According to GFN1-xTB (tight binding), hcp Pd (space group P63/mmc) has a unit cell volume (2 atoms) of 31.76 Å³ and a volume per atom of 15.88 Å³.
According to r2SCAN meta-GGA, CrPt2 (space group I4/mmm) has a conventional cell volume of 87.24 Å³, a number of formula units Z of 2 and a volume per atom of 14.54 Å³.
At the DFT (PBEsol) level, TiP (space group P63/mmc) shows a unit cell volume of 122.4 Å³ and a number of formula units Z of 4.
According to vdW-DF-cx, SnO2 (space group C2/m) has a unit-cell volume of 255.5 Å³ and a number of formula units Z of 6.
According to r2SCAN+U, RbPdCrF6 (space group Amm2) has a volume of the conventional unit cell (18 atoms) of 287.6 Å³ and a volume per atom of 15.98 Å³.
According to DFT-LDA, rock-salt PbSe (space group Fm-3m) has a cell volume V of 219.4 Å³, a number of formula units Z of 4 and a volume per atom of 27.43 Å³.
According to r2SCAN+U, K2Ni2CoF9 (space group Cmmm) has a unit cell volume of 370.2 Å³, a number of formula units Z of 2 and a volume per atom of 13.22 Å³.
At the r2SCAN meta-GGA level, ErIr2Al3 (space group P6/mmm) shows a cell volume of 406.6 Å³ and a number of formula units Z of 4.
At the DFT (PBEsol) level, FrCsAt2 (space group P4/mmm) shows a unit cell volume (4 atoms) of 200.4 Å³.
According to r2SCAN meta-GGA, BaNd2CoO5 (space group Immm) has a volume of the conventional unit cell (18 atoms) of 268.6 Å³.
According to DFT (PBEsol), Fe4CoPd2Ni (space group P4mm) has a unit cell volume of 96.46 Å³ and a number of formula units Z of 1.
At the r2SCAN meta-GGA level, NaLuSe2 (space group R-3m) shows a volume of the conventional unit cell (hexagonal axes, 12 atoms) of 294.4 Å³.